Simulation summary

We ran HSE on rhombohedral NaLu2NbO6 [R3, no. 146] and found that its cell volume (hexagonal axes) is 390.6 Å³, its number of formula units Z is 3 and its volume per atom is 13.02 Å³. When rhombohedral BiScSb2Te6 [R3m, no. 160] is calculated with rev-vdW-DF2, the cell volume (hexagonal axes, Z = 3) is 974.2 Å³ and the volume per atom is 32.47 Å³. When Li2O [Pn-3m] is calculated with optB88-vdW, the cell volume is 74.68 Å³, the number of formula units Z is 2 and the volume per atom is 12.45 Å³. We ran r²SCAN+rVV10 on orthorhombic Mg3ZnS4 [Pmn21, no. 31] and found that its cell volume is 347.5 Å³ and its number of formula units Z is 2. We ran LDA on trigonal Ta2Os [P-3m1, no. 164] and found that its cell volume (Z = 2) is 95.84 Å³. We ran r²SCAN on trigonal AlB2P2As [P3m1, no. 156] and found that its cell volume (Z = 1) is 91.33 Å³. When W2Ga2Al7 [C2/m] is calculated with r²SCAN, the cell volume (Z = 2) is 352.3 Å³. We ran r²SCAN on PbCrF4 [C2/m] and found that its cell volume is 186.6 Å³ and its number of atoms in the cell is 12. We ran PET-OMAD-S (machine-learned potential) on rhombohedral Li2ZrMoO6 [R3, no. 146] and found that its cell volume (hexagonal axes) is 319.0 Å³ and its number of atoms in the cell is 30. We ran r²SCAN on orthorhombic potassium monoxide [Pnma, no. 62] and found that its cell volume is 237.2 Å³ and its number of formula units Z is 4. We ran MS2 on tetragonal Ta5Ge3 [I4/mcm, no. 140] and found that its cell volume is 517.4 Å³ and its number of atoms in the cell is 32. We ran GGA-PBEsol on tetragonal Li2AgNbS4 [P-42m, no. 111] and found that its cell volume is 212.8 Å³, its number of formula units Z is 1 and its volume per atom is 26.60 Å³.